Calculated properties

According to PET-MAD-S 1.6 (machine-learned potential), monoclinic SnPd2Ca2Ge3 (Cm) has a volume of the conventional unit cell (16 atoms) of 318.8 Å³.